DFT results

HSE06+D3 predicts that Ba(N$_{3}$)$_{2}$ (space group P2$_{1}$/m) has a unit cell volume of 223.2 Å³ and a number of atoms in the cell of 14.
r2SCAN meta-GGA gives Nb$_{6}$AlPb (space group Pm$\bar{3}$) a cell volume V (8 atoms) of 146.1 Å³.
PET-OMAD-S (machine-learned potential) predicts that InGa$_{2}$BP$_{4}$ (space group Amm2) has a unit cell volume of 304.6 Å³, a number of formula units Z of 2 and a volume per atom of 19.04 Å³.
DFT (PBEsol) gives Mg$_{4}$AsSe$_{2}$I (space group I$\bar{4}$) a unit cell volume of 455.4 Å³, a number of atoms in the cell of 16 and a volume per atom of 28.46 Å³.
r2SCAN meta-GGA gives TiRuO$_{4}$ (space group P2$_{1}$/c) a unit cell volume of 125.7 Å³ and a number of formula units Z of 2.
r2SCAN meta-GGA gives YRhSb (space group P$\bar{6}$2m) a volume of the unit cell of 189.3 Å³, a number of atoms in the cell of 9 and a volume per atom of 21.03 Å³.
r²SCAN+U gives TlFeMo2O8 (space group P-3) a volume of the unit cell (Z = 1) of 203.3 Å³.
PET-OMAD-S (machine-learned potential) predicts that In$_{3}$PAs$_{2}$ (space group Imm2) has a unit cell volume (Z = 2) of 327.0 Å³.
r2SCAN meta-GGA gives BaSrCaZn$_{3}$ (space group Amm2) a unit cell volume of 770.6 Å³, a number of formula units Z of 4 and a volume per atom of 32.11 Å³.
r2SCAN meta-GGA predicts that CsBaNbS$_{4}$ (space group P2$_{1}$/m) has a conventional cell volume of 476.0 Å³, a number of formula units Z of 2 and a volume per atom of 34.00 Å³.
DFT (PBEsol) predicts that Cd$_{4}$ZnS$_{5}$ (space group R3m) has a cell volume (hexagonal axes) of 706.9 Å³ and a number of formula units Z of 3.
r2SCAN meta-GGA predicts that Rb2Au2ZnAs2 (space group C2/m) has a unit cell volume (Z = 2) of 482.2 Å³.